When rhombohedral FeO24P6V3 (R3) is calculated with r2SCAN+U, the shear modulus is 44.2 GPa, the tensile modulus is 107 GPa, the lateral contraction ratio ν is 0.21, the density is 3.01 g cm⁻³, the bulk modulus of elasticity is 62.5 GPa and the universal anisotropy index A^U is 0.67.